1. NiCu15 (P-6m2, #187): r2SCAN average QTAIM atomic volume of Ni 11.6 Å3, average QTAIM atomic volume of Cu 11.4 Å3
2. Cd(NH3)2S (C2/c, #15): r²SCAN+rVV10 principal component of the electric field gradient at the sulfur site -5.68 ×10²¹ V/m², electric field gradient asymmetry η at the sulfur nucleus 0.84, S quadrupolar coupling constant CQ (absolute value) 9.52 MHz, max. NQR freq. (S) 5.29 MHz
3. tetragonal YOCl (P4/nmm): r2SCAN one-dimensional rms displacement of Y atoms at 298 K 0.078 Å, one-dimensional rms displacement of O atoms at 298 K 0.082 Å, one-dimensional rms displacement of Cl atoms at 298 K 0.114 Å
4. Ba4Ga4SnSe12 (P-42_1c, #114): vdW-DF2 formation energy per atom -1.2 eV atom⁻¹
5. Co2Si(100)/monoclinic BiVO4(010) interface: r²SCAN+rVV10 (remark: this method failed a lab check: work of separation) work of separation 1.84 J m⁻²
6. Au6Zn8In (R-3, #148): r2SCAN optical absorption per unit volume of a small spherical particle in water between 400 and 700 nm 15 μm²/μm³, optical absorption per unit volume of a small spherical particle in water between 700 and 1350 nm 4.5 μm²/μm³
7. YO (Fddd, #70): r2SCAN 11 component of the elastic stiffness tensor in Voigt notation 183 GPa, 12 component of the elastic stiffness tensor in Voigt notation 67.4 GPa, 13 component of the elastic stiffness tensor in Voigt notation 91.4 GPa, 22 component of the elastic stiffness tensor in Voigt notation 89.1 GPa, 23 component of the elastic stiffness tensor in Voigt notation 31.6 GPa, 33 component of the elastic stiffness tensor in Voigt notation 134 GPa
8. C14 GdRu2: r²SCAN+rVV10 magnetic moment 2.1 Bohr magnetons per atom [measured: saturation moment per atom = 2.1 μB (MgZn2 type, 0 K)]